Computed values

Q: What does DFT-LDA give for monoclinic indium gallium phosphide InGa2P3 (Cm)?
A: The unit cell volume is 518.1 Å³, the number of atoms in the cell is 24 and the volume per atom is 21.59 Å³.